Crystal & Symmetry & Method & Remark & Result \\
\hline
rhombohedral O$_{3}$ScV & R$\bar{3}$ & r²SCAN+U & - & ratio of bulk modulus to shear modulus 2.48; longitudinal sound velocity 8.45 km s⁻¹; shear wave velocity 4.33 km s⁻¹; average sound velocity 4.85 km s⁻¹; θ$_{Debye}$ 650 K; theoretical minimum κ$_{L}$ 1.9 W/(m K) \\
Zr6VTe2 & P-62m & r2SCAN & - & Bader volume averaged over Zr sites 18.9 Å^3; Bader volume averaged over V sites 22.1 Å^3; Bader volume averaged over Te sites 30.4 Å^3 \\
monoclinic Li$_{2}$Pb$_{3}$Se$_{6}$U & C2/m & r²SCAN+rVV10 & - & distance to the convex hull 24 meV/atom; atomisation energy per atom 3.96 eV per atom; theoretical density 7.15 g cm⁻³; ΔH$_{f}$ (incl. SOC) -1.003 eV per atom \\
triclinic CdPb$_{2}$S$_{2}$Se & P1 & PBEsol & doubtful: it relaxed to a cell whose proportions differ from the given one's by over 8% & computed band gap E$_{g}$ 0.5 eV \\
hexagonal Bi$_{3}$Ga$_{3}$Y$_{10}$ & P$\bar{6}$2m & r2SCAN & - & computed E$_{g}$ (with SOC) 0.00 eV \\
rhombohedral Cu$_{5}$Y$_{2}$Zn$_{12}$ & R$\bar{3}$m & r2SCAN & - & Re(ε) at 633 nm -11; imaginary part of the dielectric constant at a wavelength of 633 nm 10 \\
tetragonal Ag$_{4}$S$_{4}$Zr & I$\bar{4}$2m & r2SCAN & - & ab-plane effective electron mass 0.45 m_0; c-axis electron effective mass 0.62 m_0 \\
hexagonal F$_{6}$Hg$_{4}$O & P6$_{3}$mc & HSE06 & - & electronic dielectric constant 3.57; index of refraction 1.89; birefringence 0.020; reflectivity below the band gap 0.095; electronic polarizability α$_{e}$ 17.4 Å³ per formula unit \\